We ran DFT-r2SCAN on a-SiO2/largely crystalline HfO2 with a layer of (Ga,Sc)O_x, Ga:Sc = 50:50, at 3.6×10¹⁴ cations/cm² (remark: a learned potential made the glass; this method failed its lab check) and found that its ΔV_T is -0.055 V, its thickness added by the inserted layer is 1.065 Å and its per-cation energy referenced to the corresponding crystalline oxide is 0.360 eV.